According to DFT (r2SCAN), MgTi$_2$MnIr$_2$Ga$_2$ (P$\bar{4}$m2) has an antiferromagnetic ordering temperature of 369 K, a mean-field transition temperature T$_{MF}$ of 533 K, a Weiss temperature of -458 K, a bandwidth of the spin-wave dispersion of 67 meV and a maximum spin-wave velocity of 29 km/s.

According to r2SCAN+rVV10, Cr2SnSe5 (C2/m) has a volume of 22 Å^3/atom.

According to DFT (r2SCAN), Ba$_3$Pt$_4$Zn$_4$ (I$\bar{4}$3m) has a formation enthalpy of -0.7 eV atom⁻¹.

At the TM level, Pd$_6$PTe$_2$ (I4mm) shows a density of states within about 0.2 eV of the Fermi energy of 0.597 states/eV per atom.

At the r2SCAN with HSE06 band edges level, lithium incorporated on the strontium sublattice in β-Sr$_2$SiO$_4$ (P2$_1$/c) (Wyckoff position 4e at (0.31, 0.16, 0.08)) (remark: further charges may be stable) shows an acceptor level (0/-1) above E$_v$ of 1.46 eV and an acceptor level (0/-1) below E$_c$ of 4.88 eV.

According to DFT (r2SCAN), α-Al$_2$O$_3$ has an electron effective mass in the ab plane of 0.39 m_0 and an electron effective mass along c of 0.42 m_0.

At the Stillinger-Weber (force field) level, Zn$_3$S$_2$Te (I$\bar{4}$m2) (uniaxial strain ε = -1.5% along [001]) shows a volume of 23 Å^3/atom.

According to hybrid DFT (HSE06), NaAlSnTeSe3 (P1) has a calculated E$_g$ of 2.7 eV.

According to PBEsol+SOC, CrPt$_4$ (I4/m) (remark: not the ground state) has a magnetic moment of 0.5 Bohr magnetons per atom.

At the r2SCAN+rVV10 level, C$_{13}$H$_9$FO$_3$ (P$\bar{1}$) shows a volume of 10 Å^3/atom.

According to DFT (r2SCAN), InNb$_3$O$_9$ (P2$_1$) has a volume of 12 Å^3/atom.

According to DFT (r2SCAN), K2NiF4-type Ca$_2$SiO$_4$ (T = 600 K) has a median mean free path of heat-carrying phonons of 11 nm, a median group velocity v$_g$ of the heat carriers of 4.7 km/s and a median heat-carrier lifetime of 2.4 ps.

According to HSE06 with spin–orbit coupling, n-type conduction in Cu$_2$CdGeTe$_2$S$_2$ (Fmm2) has a S (900 K, doping 1e+18 cm⁻³) of -392 μV K⁻¹, a S (900 K, doping 1e+19 cm⁻³) of -310 μV K⁻¹ and a S (900 K, doping 1e+20 cm⁻³) of -143 μV K⁻¹.

According to DFT (r2SCAN), YScCu4 (Immm) has a principal EFG component V$_{zz}$ at the Y site of -3.36 ×10²¹ V/m², an EFG asymmetry (Y) of 0.45, a principal EFG component V$_{zz}$ at the Sc site of 1.23 ×10²¹ V/m², an EFG asymmetry (Sc) of 0.91, a magnitude of e²qQ/h at the Sc site of 6.53 MHz and a highest nuclear quadrupole resonance frequency of scandium of 1.27 MHz.

According to hybrid DFT (HSE06), B 1s core electrons in AlB2-type ScB$_2$ has an E$_B$ referred to the Fermi level of 186.68 eV.

According to DFT (r2SCAN), V$_4$Ir$_2$CN (P$\bar{3}$m1) has an occupation n_2p per N atom of 4.1 and a N 2p-band center vs. E$_F$ (occupied states) of -6.87 eV.